First-principles data

- Mg2Ca2SiGe (Pmc21, no. 26): PBEsol cell volume (12 atoms) 270.2 Å³
- GaIn2 (C2/m, no. 12): r2SCAN+rVV10 cell volume V 277.8 Å³, number of formula units Z 4, volume per atom 23.15 Å³
- AuCo2Fe2Ti (Imm2, no. 44): EAM (force field) unit cell volume 158.5 Å³, number of atoms in the cell 12, volume per atom 13.21 Å³
- NaCl-type hafnium carbide: MS2 volume of the conventional unit cell 98.84 Å³, number of atoms in the cell 8
- Hf5Fe4Cu (P4/mmm): MACE-MPA-0 (machine-learned potential) unit cell volume (10 atoms) 157.4 Å³, volume per atom 15.74 Å³
- CuPt-type GaInAs2: LDA conventional cell volume (hexagonal axes, 12 atoms) 299.0 Å³
- Sn2Rh4Mn (R-3m, no. 166): r²SCAN unit cell volume (hexagonal axes, Z = 3) 348.8 Å³, volume per atom 16.61 Å³
- sodium disulfide (NaS) (Cmce, no. 64): r²SCAN (remark: doubtful: it relaxed to a cell whose proportions differ from the given one's by over 8%) volume of the conventional unit cell (16 atoms) 355.7 Å³, volume per atom 22.23 Å³
- titanium dioxide (TiO2) (Pnma, no. 62): PBEsol cell volume V 198.4 Å³, number of atoms in the cell 12
- LaCrF6 (Fm-3m): PET-OMat-S (machine-learned potential) conventional cell volume (32 atoms) 626.5 Å³
- NbTi3RbO9 (Pmn21, no. 31): r²SCAN unit cell volume 364.6 Å³, number of formula units Z 2
- MnHfH7 (R3m, no. 160): r²SCAN cell volume (hexagonal axes) 183.6 Å³, number of formula units Z 3
- nadorite (PbSbO2Cl): r²SCAN volume of the unit cell (Z = 4) 379.7 Å³
- BiSbSeTe2 (R3m, no. 160): rVV10 cell volume (hexagonal axes, Z = 6) 989.5 Å³
- Al2PtFe (P4/mmm, no. 123): r²SCAN volume of the unit cell (4 atoms) 51.03 Å³
- Gd2CO (R-3m, no. 166): PBE cell volume V (hexagonal axes) 193.4 Å³, number of formula units Z 3